First-principles data

| crystal | symmetry | method | remark | result |
|---|---|---|---|---|
| Pt₃Si gate electrode on Al₂O₃ | - | r2SCAN with HSE06 band edges | a learned potential made the glass; doubtful | barrier height Φ_Bp 3.316 eV |
| RbKAuP | Ama2, #40 | r²SCAN | - | electron effective mass m* 0.37 mₑ |